First-principles data

Compound  Symmetry  Theory  Result
InZr5S8 (indium zirconium sulfide)  C2/m, #12  DFT-r2SCAN  states at the Fermi level per eV per atom of its element (In 5s) 0.030; states at the Fermi level per eV per atom of its element (In 5p) 0.38; states at the Fermi level per eV per atom of its element (Zr 4d) 1.17; states at the Fermi level per eV per atom of its element (S 3p) 0.11
TiTeS  P2_1/m, #11  r2SCAN+rVV10  states at the Fermi level per eV per atom of its element (Ti 3d) 0.53; states at the Fermi level per eV per atom of its element (Te 5s) 0.005; states at the Fermi level per eV per atom of its element (Te 5p) 0.077; states at the Fermi level per eV per atom of its element (S 3p) 0.046
TbRh2Si2 (terbium rhodium silicide)  I4/mmm, #139  DFT-r2SCAN  states at the Fermi level per eV per atom of its element (Tb 5d) 0.68; states at the Fermi level per eV per atom of its element (Rh 4d) 0.39; states at the Fermi level per eV per atom of its element (Si 3p) 0.25
CaV2Ru3  P4/mmm  DFT-r2SCAN  states at the Fermi level per eV per atom of its element (Ca 3d) 0.46; states at the Fermi level per eV per atom of its element (V 3d) 0.81; states at the Fermi level per eV per atom of its element (Ru 4d) 0.43
Hf-Fe-Zn compound Hf8FeZn2  C2/m, #12  DFT-r2SCAN  states at the Fermi level per eV per atom of its element (Hf 5d) 0.59; states at the Fermi level per eV per atom of its element (Fe 3d) 0.51; states at the Fermi level per eV per atom of its element (Zn 3d) 0.015
Rb2U2HfTe6 (rubidium uranium hafnium telluride)  C2/m, #12  r2SCAN+rVV10  states at the Fermi level per eV per atom of its element (U 6d) 0.048; states at the Fermi level per eV per atom of its element (U 5f) 0.13; states at the Fermi level per eV per atom of its element (Hf 5d) 0.064; states at the Fermi level per eV per atom of its element (Te 5s) 0.00; states at the Fermi level per eV per atom of its element (Te 5p) 0.014
Pd-Ga-Sn compound Pd12Ga3Sn  P4/mmm, #123  DFT-r2SCAN  states at the Fermi level per eV per atom of its element (Pd 4d) 0.75; states at the Fermi level per eV per atom of its element (Ga 4s) 0.20; states at the Fermi level per eV per atom of its element (Ga 4p) 0.17; states at the Fermi level per eV per atom of its element (Sn 5s) 0.16; states at the Fermi level per eV per atom of its element (Sn 5p) 0.21
Cu-Ag compound Cu5Ag3  P4/mmm, #123  DFT-r2SCAN  states at the Fermi level per eV per atom of its element (Cu 3d) 0.097; states at the Fermi level per eV per atom of its element (Ag 4d) 0.042
Y-Rh-Ag compound Y5RhAg4  P4/mmm, #123  DFT-r2SCAN  states at the Fermi level per eV per atom of its element (Y 4d) 0.77; states at the Fermi level per eV per atom of its element (Rh 4d) 0.44; states at the Fermi level per eV per atom of its element (Ag 4d) 0.061
Rh6PtAl  C2/m  DFT-r2SCAN  states at the Fermi level per eV per atom of its element (Rh 4d) 1.22; states at the Fermi level per eV per atom of its element (Pt 5d) 1.13; states at the Fermi level per eV per atom of its element (Al 3p) 0.12
Ni2Pd4Pt3  C2/m  DFT-r2SCAN  states at the Fermi level per eV per atom of its element (Ni 3d) 0.77; states at the Fermi level per eV per atom of its element (Pd 4d) 0.77; states at the Fermi level per eV per atom of its element (Pt 5d) 0.87
Au5GaBi  P4/mmm  DFT-r2SCAN  states at the Fermi level per eV per atom of its element (Au 5d) 0.11; states at the Fermi level per eV per atom of its element (Ga 4s) 0.15; states at the Fermi level per eV per atom of its element (Ga 4p) 0.43; states at the Fermi level per eV per atom of its element (Bi 6s) 0.022; states at the Fermi level per eV per atom of its element (Bi 6p) 0.66
Tm-Pt-Sn compound TmPtSn  P-62m, #189  DFT-r2SCAN  states at the Fermi level per eV per atom of its element (Tm 5d) 0.34; states at the Fermi level per eV per atom of its element (Pt 5d) 0.14; states at the Fermi level per eV per atom of its element (Sn 5s) 0.026; states at the Fermi level per eV per atom of its element (Sn 5p) 0.18
LaRh5P2 (lanthanum rhodium phosphide)  Immm, #71  DFT-r2SCAN  states at the Fermi level per eV per atom of its element (La 5d) 0.57; states at the Fermi level per eV per atom of its element (La 4f) 0.047; states at the Fermi level per eV per atom of its element (Rh 4d) 0.60; states at the Fermi level per eV per atom of its element (P 3p) 0.22
Yb-Au compound Yb7Au3  P6_3mc, #186  DFT-r2SCAN  states at the Fermi level per eV per atom of its element (Yb 5d) 0.56; states at the Fermi level per eV per atom of its element (Yb 4f) 0.44; states at the Fermi level per eV per atom of its element (Au 5d) 0.053
Ti-Ta-Mo compound TiTaMo2  Fm-3m, #225  DFT-r2SCAN  states at the Fermi level per eV per atom of its element (Ti 3d) 1.14; states at the Fermi level per eV per atom of its element (Ta 5d) 0.56; states at the Fermi level per eV per atom of its element (Mo 4d) 1.19